DFT results

| compound | symmetry | system | method | result |
|---|---|---|---|---|
| titanium oxide (Ti3O2) | R-3c | - | r2SCAN | bulk modulus B 216 GPa |
| titanium niobium oxide (TiNb2O5) | P-1 | - | r2SCAN+U | crystallographic density D_x 5.53 g/cm3; signed distance to the hull of all other phases (positive above) 32 meV atom⁻¹ |
| intermetallic LaZn4Ga2 | P2/m | - | r2SCAN+D3(BJ)-ATM | mean atomic volume 17.7 Å³/atom |
| intermetallic TiCo7 | Fm-3m | -1.5% biaxial strain parallel to (001) | PBEsol | strain-induced change in total energy 4.431 meV atom⁻¹; average in-plane stress (tensile positive) -4.271 GPa |
| AlSiAs3 | Pnma | - | r2SCAN | heat of formation -0.24 eV/atom |
| intermetallic Ti4WCo3 | P4/mmm | - | r2SCAN | interband ε_2 at 3 eV 23; interband ε_2 at 5 eV 11 |
| hafnium gold carbide (Hf2AuC) | R-3m | - | r2SCAN | bare Drude plasma energy 4.01 eV; lowest of the three principal unscreened plasma energies 2.73 eV; lowest plasmon energy ħω_pl 12.75 eV; plasmonic quality factor −ε_1/ε_2 at 633 nm 0.37; percentage of solar radiation absorbed by an opaque slab 46 %; luminous transmittance T_lum for a 10 nm thin film 40 % |
| Al2BeSiN4 | I-42m | - | r2SCAN+rVV10 | crystallographic density D_x 3.26 g/cm3; signed distance to the hull of all other phases (positive above) 50 meV atom⁻¹; cohesion energy 5.94 eV/atom |